Simulation summary

Calculations on Au₆In₄Sr in P6̄ with r2SCAN meta-GGA yield an energy above the hull (EAH) of 34 meV per atom, an E_coh per atom of 3.30 eV per atom, a density of states at the Fermi level of 0.40 per eV per atom, an unenhanced Sommerfeld coefficient γ of 10.4 mJ/(mol K²), a density ρ of 11.82 g/cm3 and a formation energy per atom including spin-orbit coupling of -0.404 eV per atom.
Calculations on RbRhSe₃U in Cmcm with r2SCAN+rVV10 yield an energy above the hull (EAH) of 39 meV per atom, an E_coh per atom of 4.67 eV per atom, a density of states at the Fermi level of 0.35 per eV per atom, an unenhanced Sommerfeld coefficient γ of 4.98 mJ/(mol K²), a density ρ of 7.05 g/cm3 and a formation energy per atom including spin-orbit coupling of -1.223 eV per atom.
Calculations on BiIPb₂ in R3̄m with r2SCAN+rVV10 yield an energy above the hull (EAH) of 15 meV per atom, an E_coh per atom of 2.81 eV per atom, a density of states at the Fermi level of 0.019 per eV per atom, an unenhanced Sommerfeld coefficient γ of 0.20 mJ/(mol K²), a density ρ of 8.49 g/cm3 and a formation energy per atom including spin-orbit coupling of -0.214 eV per atom.
Calculations on BiNiSn₆ in C2/m with r2SCAN meta-GGA yield an energy above the hull (EAH) of 142 meV per atom, an E_coh per atom of 3.22 eV per atom, a density of states at the Fermi level of 0.42 per eV per atom, an unenhanced Sommerfeld coefficient γ of 7.92 mJ/(mol K²), a density ρ of 7.03 g/cm3 and a formation energy per atom including spin-orbit coupling of 0.099 eV per atom.
With r2SCAN meta-GGA, we obtain for BaCa₂Si₆ in Immm an energy above the hull (EAH) of 109 meV per atom, an E_coh per atom of 4.13 eV per atom, a density of states at the Fermi level of 0.15 per eV per atom, an unenhanced Sommerfeld coefficient γ of 3.24 mJ/(mol K²) and a density ρ of 3.04 g/cm3.
Calculations on CuHf₈Pd₃ in P4/mmm with r2SCAN meta-GGA yield an energy above the hull (EAH) of 4 meV per atom, an E_coh per atom of 6.01 eV per atom, a density of states at the Fermi level of 0.59 per eV per atom, an unenhanced Sommerfeld coefficient γ of 16.7 mJ/(mol K²), a density ρ of 13.11 g/cm3 and a formation energy per atom including spin-orbit coupling of -0.421 eV per atom.
Calculations on Sc2InSe in R3m with r2SCAN meta-GGA yield an energy above the hull (EAH) of 111 meV per atom, an E_coh per atom of 4.33 eV per atom, a density of states at the Fermi level of 0.56 per eV per atom, an unenhanced Sommerfeld coefficient γ of 5.32 mJ/(mol K²) and a density ρ of 5.22 g/cm3.
Calculations on FeV₂ in I4/mmm with r2SCAN meta-GGA yield an energy above the hull (EAH) of 2 meV per atom, an E_coh per atom of 4.76 eV per atom, a density of states at the Fermi level of 0.67 per eV per atom, an unenhanced Sommerfeld coefficient γ of 4.74 mJ/(mol K²) and a density ρ of 6.81 g/cm3.
Calculations on La6Si2AsTe3 in C2/m with r2SCAN+rVV10 yield an energy above the hull (EAH) of 4 meV per atom, an E_coh per atom of 5.36 eV per atom, a density of states at the Fermi level of 0.24 per eV per atom, an unenhanced Sommerfeld coefficient γ of 6.7 mJ/(mol K²), a density ρ of 5.81 g/cm3 and a formation energy per atom including spin-orbit coupling of -1.559 eV per atom.
Calculations on Ag₄Mg₂Sc₃ in P3̄m1 with r2SCAN meta-GGA yield an energy above the hull (EAH) of 41 meV per atom, an E_coh per atom of 3.20 eV per atom, a density of states at the Fermi level of 0.77 per eV per atom, an unenhanced Sommerfeld coefficient γ of 16.38 mJ/(mol K²) and a density ρ of 5.79 g/cm3.
With r2SCAN meta-GGA, we obtain for Sr3Pd2Cu2Ge4 in Immm an energy above the hull (EAH) of 32 meV per atom, an E_coh per atom of 3.95 eV per atom, a density of states at the Fermi level of 0.49 per eV per atom, an unenhanced Sommerfeld coefficient γ of 12.8 mJ/(mol K²) and a density ρ of 6.25 g/cm3.
Calculations on Sr3Zn2Sb4 in C2/m with r2SCAN+rVV10 yield an energy above the hull (EAH) of 10 meV per atom, an E_coh per atom of 3.13 eV per atom, a density of states at the Fermi level of 0.10 per eV per atom, an unenhanced Sommerfeld coefficient γ of 2.16 mJ/(mol K²), a density ρ of 5.49 g/cm3 and a formation energy per atom including spin-orbit coupling of -0.863 eV per atom.
Calculations on Rh6PdPt2 in P42/mnm with r2SCAN meta-GGA yield an energy above the hull (EAH) of 29 meV per atom, an E_coh per atom of 5.34 eV per atom, a density of states at the Fermi level of 1.59 per eV per atom, an unenhanced Sommerfeld coefficient γ of 33.84 mJ/(mol K²), a density ρ of 14.47 g/cm3 and a formation energy per atom including spin-orbit coupling of 0.002 eV per atom.
With r2SCAN meta-GGA, we obtain for NbPTi₂ in Cmcm an energy above the hull (EAH) of 0.0 meV per atom, an E_coh per atom of 5.68 eV per atom, a density of states at the Fermi level of 0.62 per eV per atom, an unenhanced Sommerfeld coefficient γ of 5.80 mJ/(mol K²) and a density ρ of 5.86 g/cm3.
In experiments on SiTi (FeB type, Pnma), the density is 4.34 g/cm³. With r2SCAN meta-GGA, we obtain for SiTi in Cmcm an energy above the hull (EAH) of 0.0 meV per atom, an E_coh per atom of 5.47 eV per atom, a density of states at the Fermi level of 0.31 per eV per atom, an unenhanced Sommerfeld coefficient γ of 1.46 mJ/(mol K²) and a density ρ of 4.27 g/cm3.
With r2SCAN meta-GGA, we obtain for Ga₃NbV₂ in Cmmm an energy above the hull (EAH) of 56 meV per atom, an E_coh per atom of 4.34 eV per atom, a density of states at the Fermi level of 0.47 per eV per atom, an unenhanced Sommerfeld coefficient γ of 6.72 mJ/(mol K²) and a density ρ of 7.49 g/cm3.
Calculations on Ni₂P₂Zr in P3̄m1 with r2SCAN meta-GGA yield an energy above the hull (EAH) of 9 meV per atom, an E_coh per atom of 5.36 eV per atom, a density of states at the Fermi level of 0.55 per eV per atom, an unenhanced Sommerfeld coefficient γ of 6.50 mJ/(mol K²) and a density ρ of 6.28 g/cm3.
Calculations on Ag₂BaCl₈Rh in P1̄ with r2SCAN+rVV10 yield an energy above the hull (EAH) of 62 meV per atom, an E_coh per atom of 3.35 eV per atom, a density of states at the Fermi level of 0.36 per eV per atom, an unenhanced Sommerfeld coefficient γ of 10.2 mJ/(mol K²) and a density ρ of 4.22 g/cm3.
With r2SCAN meta-GGA, we obtain for Co₃Mg₂MnS₈ in R3̄m an energy above the hull (EAH) of 99 meV per atom, an E_coh per atom of 4.00 eV per atom, a density of states at the Fermi level of 0.22 per eV per atom, an unenhanced Sommerfeld coefficient γ of 7.4 mJ/(mol K²) and a density ρ of 3.69 g/cm3.
Calculations on AlCuZr in Imma with r2SCAN meta-GGA yield an energy above the hull (EAH) of 17 meV per atom, an E_coh per atom of 4.85 eV per atom, a density of states at the Fermi level of 0.51 per eV per atom, an unenhanced Sommerfeld coefficient γ of 3.63 mJ/(mol K²) and a density ρ of 6.20 g/cm3.
Calculations on Hf2AlSi2 in Immm with r2SCAN meta-GGA yield an energy above the hull (EAH) of 15 meV per atom, an E_coh per atom of 5.80 eV per atom, a density of states at the Fermi level of 0.39 per eV per atom, an unenhanced Sommerfeld coefficient γ of 4.60 mJ/(mol K²), a density ρ of 8.81 g/cm3 and a formation energy per atom including spin-orbit coupling of -0.674 eV per atom.
Measurements on Ni4Zr (phase not stated) find a density of 8.4 g/cm³. Calculations on Ni₄Zr in C2/m with r2SCAN meta-GGA yield an energy above the hull (EAH) of 2 meV per atom, an E_coh per atom of 5.22 eV per atom, a density of states at the Fermi level of 0.90 per eV per atom, an unenhanced Sommerfeld coefficient γ of 10.55 mJ/(mol K²) and a density ρ of 8.63 g/cm3.
Calculations on V3Pt5 in P4/mmm with r2SCAN meta-GGA yield an energy above the hull (EAH) of 37 meV per atom, an E_coh per atom of 5.90 eV per atom, a density of states at the Fermi level of 0.69 per eV per atom, an unenhanced Sommerfeld coefficient γ of 13.12 mJ/(mol K²), a density ρ of 16.27 g/cm3 and a formation energy per atom including spin-orbit coupling of -0.581 eV per atom.
Calculations on ScPd6Cu in P4/mmm with r2SCAN meta-GGA yield an energy above the hull (EAH) of 33 meV per atom, an E_coh per atom of 4.52 eV per atom, a density of states at the Fermi level of 0.88 per eV per atom, an unenhanced Sommerfeld coefficient γ of 16.48 mJ/(mol K²) and a density ρ of 10.37 g/cm3.